| compound | symmetry | method | remark | result |
|---|---|---|---|---|
| LaCa3P3 | P213 | r2SCAN | signs depend on the cell's orientation | piezoelectric stress coefficient e14 0.28 C/m² |
| DyAgTe2 | P-421m | r²SCAN+rVV10 and r²SCAN | signs depend on the cell's orientation | piezoelectric stress coefficient e14 -0.11 C/m²; piezoelectric stress coefficient e36 -0.61 C/m² |
| chalcopyrite copper gallium disulfide | I-42d | r2SCAN | signs depend on the cell's orientation | piezoelectric stress coefficient e14 0.08 C/m²; piezoelectric stress coefficient e36 0.09 C/m² |
| gallium monoxide | Imm2 | r2SCAN | signs depend on the cell's orientation | piezoelectric stress coefficient e15 -0.07 C/m²; piezoelectric stress coefficient e24 -0.04 C/m²; piezoelectric stress coefficient e31 0.35 C/m²; piezoelectric stress coefficient e32 0.65 C/m²; piezoelectric stress coefficient e33 0.94 C/m² |
| SrAs | P-62m | r²SCAN+rVV10 and r²SCAN | signs depend on the cell's orientation | piezoelectric stress coefficient e11 -0.06 C/m² |
| half-Heusler SnPtZr | - | r2SCAN | signs depend on the cell's orientation | piezoelectric stress coefficient e14 -0.02 C/m² |
| TlBSe3 | Cc | r2SCAN | signs depend on the cell's orientation | piezoelectric stress coefficient e11 0.57 C/m²; piezoelectric stress coefficient e12 -0.22 C/m²; piezoelectric stress coefficient e13 -0.31 C/m²; piezoelectric stress coefficient e15 0.08 C/m²; piezoelectric stress coefficient e24 0.01 C/m²; piezoelectric stress coefficient e26 -0.45 C/m² |
| La4As2O4S5 | P1 | r2SCAN | signs depend on the cell's orientation | piezoelectric stress coefficient e21 -0.03 C/m²; piezoelectric stress coefficient e22 -0.21 C/m²; piezoelectric stress coefficient e23 -0.05 C/m²; piezoelectric stress coefficient e24 0.10 C/m²; piezoelectric stress coefficient e25 -0.12 C/m²; piezoelectric stress coefficient e26 0.05 C/m² |
| CaSi7N10 | Pc | r2SCAN | signs depend on the cell's orientation | piezoelectric stress coefficient e31 2.24 C/m²; piezoelectric stress coefficient e32 -0.80 C/m²; piezoelectric stress coefficient e33 0.01 C/m²; piezoelectric stress coefficient e35 0.68 C/m² |
| ThNa2F6 | P321 | r2SCAN | signs depend on the cell's orientation | piezoelectric stress coefficient e11 0.20 C/m²; piezoelectric stress coefficient e14 0.12 C/m² |
| WCoGdNaO6 | P21 | r²SCAN+U and HSE06 | signs depend on the cell's orientation | piezoelectric stress coefficient e34 0.49 C/m²; piezoelectric stress coefficient e36 0.03 C/m² |
| Ga2TeS2 | I41md | r²SCAN+rVV10 and r²SCAN | signs depend on the cell's orientation | piezoelectric stress coefficient e15 -0.02 C/m²; piezoelectric stress coefficient e31 -0.10 C/m²; piezoelectric stress coefficient e33 0.10 C/m² |
| ordered Sr1.25Ca0.75Si | Pm | r2SCAN | signs depend on the cell's orientation | piezoelectric stress coefficient e31 0.00 C/m²; piezoelectric stress coefficient e32 -0.11 C/m²; piezoelectric stress coefficient e33 0.11 C/m²; piezoelectric stress coefficient e35 0.11 C/m² |